First-principles data

Compound  Symmetry  Functional  E$_{b}$ (hydrogenic donor) [meV]  Donor Bohr radius [Å]  Static permittivity ε$_{s}$ in the screened Coulomb potential of a point charge
monoclinic Ag$_{2}$InGaTe$_{2}$Se$_{2}$  C2, No. 5  r2SCAN+rVV10  7.6  80.7  11.7